Simulation summary

Crystal, Space group, Functional, Remark, Result
TiV6O8, I-42m, r2SCAN+U, -, cell volume (30 atoms) 316.2 Å³
Sr₄PBr₅, C2/m, MACE-MPA-0+D3(BJ) (machine-learned potential), -, cell volume 686.5 Å³; number of atoms in the cell 20
SiP, R-3m, DFT-LDA, -, cell volume (hexagonal axes) 233.9 Å³; number of atoms in the cell 12
C₉H₆DyN₃O₇, P1̄, r2SCAN+rVV10, -, cell volume (Z = 2) 522.6 Å³; volume per atom 10.05 Å³
nickel disilicide (NiSi₂), Fm3̄m, DFT (PBEsol), -, cell volume (12 atoms) 156.6 Å³
K3LuF6, P21/c, r2SCAN0, -, cell volume 359.2 Å³; number of atoms in the cell 20
lutetium zirconium oxide Lu₂ZrO₅, P1̄, r2SCAN meta-GGA, -, cell volume 414.7 Å³; number of formula units Z 4
lanthanum chromium germanide LaCrGe₃, P6₃/mmc, DFT (PBE), -, cell volume (10 atoms) 192.4 Å³
Cu2GeSe2Te, Imm2, DFT (PBEsol), -, cell volume 272.9 Å³; number of formula units Z 2
zinc chromium fluoride ZnCrF₆, R3̄, LDA+U, doubtful: it relaxed to a cell whose proportions differ from the given one's by over 8%, "cell volume (hexagonal axes, 24 atoms) 255.3 Å³"
GeSiO₄, C2, rigid-ion Morse (force field), -, cell volume 423.1 Å³; number of formula units Z 4
intermetallic Ca₂ZnSn, P4/mmm, DFT (PBEsol), -, cell volume 102.2 Å³; number of formula units Z 1
intermetallic BaSn₂, P6₃/mmc, HSE06 hybrid DFT, -, cell volume (Z = 2) 215.5 Å³
zirconium boride Zr₂B, R3m, MACE-MPA-0 (machine-learned potential), -, "cell volume (hexagonal axes, 18 atoms) 307.9 Å³"
tin silicide Sn₅Si₃, P4̄3m, GFN1-xTB (tight binding), -, cell volume 231.5 Å³; number of formula units Z 1
intermetallic Co₃Zn, Pm3̄m, r2SCAN meta-GGA, -, cell volume 45.68 Å³; number of formula units Z 1
copper indium tin oxide CuInSn₂O₆, Amm2, r2SCAN meta-GGA, -, cell volume (20 atoms) 268.2 Å³; volume per atom 13.41 Å³
GeSiS₄, I4̄, r2SCAN+D4, -, cell volume 271.6 Å³; number of formula units Z 2; volume per atom 22.63 Å³
Hf₄ZrSe₈Te₂, Cm, r2SCAN+D3(BJ), -, cell volume 795.5 Å³; number of formula units Z 2
BaGa2Al2, P4/nmm, r2SCAN meta-GGA, -, cell volume 226.7 Å³; number of atoms in the cell 10
intermetallic LaPdZnPb₂, I4̄m2, optB88-vdW, -, cell volume 259.0 Å³; number of formula units Z 2
CoNiSi, Pnma, r2SCAN meta-GGA, -, cell volume 127.6 Å³; number of atoms in the cell 12
InAlAsSb, Pmm2, PBE+D4, -, cell volume 114.1 Å³; number of formula units Z 1
ytterbium yttrium platinum phosphide YbY₁₅Pt₁₆P₁₆, Fmm2, r2SCAN meta-GGA, -, cell volume (Z = 4) 3654 Å³
intermetallic Au₄Cu₂Li₂Zn, C2/m, PET-OMAD-S (machine-learned potential), -, cell volume 259.7 Å³; number of formula units Z 2
niobium tungsten oxide NbWO₄, P2₁/c, DFT (PBE), -, cell volume 128.7 Å³; number of atoms in the cell 12; volume per atom 10.73 Å³
In₂TeSe₂, I4₁md, r2SCAN meta-GGA, -, cell volume (20 atoms) 707.6 Å³; volume per atom 35.38 Å³
BaCo₂GeO₆, C2/m, r2SCAN+U, -, cell volume (20 atoms) 260.2 Å³
Rb₂ZnSeSO₆, R3̄m, SevenNet-0 (machine-learned potential), -, cell volume (hexagonal axes) 1049 Å³; number of atoms in the cell 66
hafnium telluride Hf₃Te₂, I4/mmm, rVV10, -, cell volume 254.6 Å³; number of formula units Z 2
Al₄P₂AsSb, Amm2, PET-OMAD-S (machine-learned potential), -, cell volume 368.2 Å³; number of formula units Z 2
intermetallic Ba₆Sr₅Ca, Immm, r2SCAN meta-GGA, -, cell volume 1456 Å³; number of atoms in the cell 24; volume per atom 60.65 Å³